At the HSE06 hybrid DFT level, INaO$_{6}$Sr$_{2}$ (Fm$\bar{3}$m) shows a maximum zone-centre vibrational frequency of the computational cell of 797.9 cm⁻¹.
According to SevenNet-l3i5 (machine-learned potential), B$_{3}$GaSb$_{4}$ (Pmm2) has a maximum zone-centre vibrational frequency of the computational cell of 494.3 cm⁻¹.
According to GGA-PBEsol, LiNa$_{3}$S$_{4}$ (C222) has a maximum zone-centre vibrational frequency of the computational cell of 486.4 cm⁻¹ and an alloy formation enthalpy from the I4/mmm parent compounds LiS and NaS of 13.09 meV atom⁻¹.
At the GGA-PBEsol level, Li3H2At (I4/mmm) shows a maximum zone-centre vibrational frequency of the computational cell of 807.0 cm⁻¹.
At the GGA-PBEsol level, K3NaH2O2Cl2 (Pm) shows a maximum zone-centre vibrational frequency of the computational cell of 3650 cm⁻¹ and an alloy formation enthalpy from the P21/m parent compounds K$_{2}$HOCl and Na$_{2}$HOCl of 10.35 meV atom⁻¹.